Simulation summary

* BeSiAs₂ (Pna2₁): r²SCAN volume of the conventional unit cell (16 atoms) 303.5 Å³
* Au₂PdZn (P4/mmm): MACE-MPA-0 (machine-learned potential) volume of the conventional unit cell 65.39 Å³, number of atoms in the cell 4
* GeSi₅ (I4̄m2): PET-OMAD-S (machine-learned potential) volume of the conventional unit cell (Z = 2) 244.9 Å³
* IrSbTe (P2₁3): GGA-PBEsol volume of the conventional unit cell 262.5 Å³, number of atoms in the cell 12
* Ba₅Si₃ (P4/ncc): r²SCAN volume of the conventional unit cell (Z = 4) 1200 Å³
* LiAlS2 (R3m): GGA-PBEsol volume of the conventional unit cell (hexagonal axes) 235.6 Å³, number of atoms in the cell 12, volume per atom 19.63 Å³
* Ni₂Ti₃O₈ (C2/m): GGA-PBEsol volume of the conventional unit cell 266.9 Å³, number of atoms in the cell 26
* Cu₂CoGa (Fm3̄m): MACE-MPA-0 (machine-learned potential) volume of the conventional unit cell 197.0 Å³, number of atoms in the cell 16